Computed values

## Pbcn FeAl<sub>3</sub>Si<sub>2</sub>(110) on I4/mmm K<sub>2</sub>MgH<sub>4</sub>(001)
r²SCAN+rVV10 results
remark: this method failed a lab check: work of separation
W<sub>sep</sub>: 0.699 J/m^2

## Cmcm TaB(010) on Fm-3m TiN(100)
r²SCAN+rVV10 results
W<sub>sep</sub>: 2.81 J/m^2
shortest interatomic distance across the interface: 2.25 Å
ΔΦ (TaB relative to TiN): 1.68 eV

## Pnma La<sub>2</sub>TiO<sub>5</sub>(100) on I-42d CuGaSe<sub>2</sub>(110), coincidence cell 2
r²SCAN+rVV10 results
W<sub>sep</sub>: 1.35 J/m^2
shortest interatomic distance across the interface: 1.83 Å
interface dipole potential step ΔV: -1.61 eV

## R-3m MgCN2(01-12) on P-3m1 CaCd2P2(10-11)
r²SCAN+rVV10 results
W<sub>sep</sub>: 0.45 J/m^2
shortest interatomic distance across the interface: 2.44 Å
interface dipole potential step ΔV: -0.47 eV

## Fm-3m PbS(110) on Pnma Ca<sub>2</sub>SiO<sub>4</sub>(100)
r²SCAN+rVV10 results
W<sub>sep</sub>: 0.684 J/m^2
shortest interatomic distance across the interface: 2.36 Å
interface dipole potential step ΔV: 2.27 eV

## P4/nmm PrSF(001) on P4/nmm LaSF(001)
r²SCAN+rVV10 results
W<sub>sep</sub>: 1.57 J/m^2
shortest interatomic distance across the interface: 2.91 Å
interface dipole potential step ΔV: 0.123 eV

## Cmcm Al<sub>2</sub>TiO<sub>5</sub>(010) on F-43m ZnSe(110)
r²SCAN+rVV10 results
W<sub>sep</sub>: 0.37 J/m^2
shortest interatomic distance across the interface: 2.09 Å
interface dipole potential step ΔV: 0.33 eV

## P42/mnm MgF2(110) on Fm-3m HgF2(100), fit 2
r²SCAN+rVV10 results
W<sub>sep</sub>: 1.19 J/m^2
shortest interatomic distance across the interface: 1.97 Å
interface dipole potential step ΔV: 0.746 eV

## R-3m Ba<sub>3</sub>V<sub>2</sub>O<sub>8</sub>(0001) on R-3m RbDyO<sub>2</sub>(0001)
r²SCAN+rVV10 results
W<sub>sep</sub>: 0.651 J/m^2
shortest interatomic distance across the interface: 2.77 Å
interface dipole potential step ΔV: 0.926 eV

## R-3m RbErO<sub>2</sub>(0001) on R3m ZrCl<sub>2</sub>(0001)
r²SCAN+rVV10 results
W<sub>sep</sub>: 0.24 J/m^2
shortest interatomic distance across the interface: 3.55 Å
interface dipole potential step ΔV: -1.94 eV

## P4/mmm BaNb<sub>7</sub>O<sub>9</sub>(001) on Pmn2<sub>1</sub> Cu<sub>2</sub>HgSiSe<sub>4</sub>(010)
r²SCAN+rVV10 results
remark: this method failed a lab check: work of separation
W<sub>sep</sub>: 0.76 J/m^2

## Pm-3m HfRu(110) on Pm-3m FeCo(110)
r²SCAN+rVV10 results
W<sub>sep</sub>: 4.47 J/m^2
shortest interatomic distance across the interface: 2.55 Å
ΔΦ (HfRu relative to FeCo): -0.58 eV

## interface between Pd(001) and SnO<sub>2</sub>(101)
r²SCAN+rVV10 results
remark: this method failed a lab check: a work of adhesion's change between two substrates
W<sub>sep</sub>: 1.92 J/m^2
work of adhesion W<sub>ad</sub> (at most 2γ_metal): 1.92 J/m^2
Young's contact angle: 94.8 deg

## P63/mmc Ti2GaC(0001) on P63mc BeO(0001)A
r²SCAN+rVV10 results
remark: this method failed a lab check: work of separation
W<sub>sep</sub>: 3.26 J/m^2

## Pnma Pt<sub>3</sub>Ge<sub>2</sub>(001) on P2/c ScTaO<sub>4</sub>(11-1)
r²SCAN+rVV10 results
remark: this method failed a lab check: work of separation
W<sub>sep</sub>: 0.69 J/m^2

## Fm-3m Al(100) on R-3m AgScO<sub>2</sub>(01-12)
r²SCAN+rVV10 results
remark: this method failed a lab check: work of separation
W<sub>sep</sub>: 1.84 J/m^2